Calculated properties

orthorhombic Si (space group Pmmn) was studied in r2SCAN, where its unit cell volume equals 422.4 Å³ and its number of atoms in the cell equals 20.
KLaSe2 (space group R-3m) was studied in r2SCAN+rVV10, where its unit cell volume (hexagonal axes, 12 atoms) equals 381.8 Å³ and its volume per atom equals 31.82 Å³.
Within r2SCAN, monoclinic Al4 Ge3 O12 (space group P2/m) is found to have a unit cell volume of 367.8 Å³, a number of atoms in the cell of 38 and a volume per atom of 9.680 Å³.
Within r2SCAN+U, triclinic O4 Pt1 W1 (space group P$\bar{1}$) is found to have a unit cell volume of 154.4 Å³, a number of formula units Z of 2 and a volume per atom of 12.87 Å³.
Within PBEsol, orthorhombic C1 P1 V3 (space group Cmcm) is found to have a unit cell volume of 219.6 Å³ and a number of formula units Z of 4.
rhombohedral Ca2 Pt3 Sb1 (space group R$\bar{3}$m) was studied in r2SCAN+D3(BJ), where its unit cell volume (hexagonal axes) equals 351.8 Å³, its number of atoms in the cell equals 18 and its volume per atom equals 19.55 Å³.
Within r2SCAN, tetragonal Cu3 Nb1 (space group I4/mmm) is found to have a unit cell volume of 105.1 Å³ and a number of formula units Z of 2.
BaLaAlO4 (space group P21/m) was studied in r2SCAN, where its unit cell volume (Z = 2) equals 232.7 Å³ and its volume per atom equals 16.62 Å³.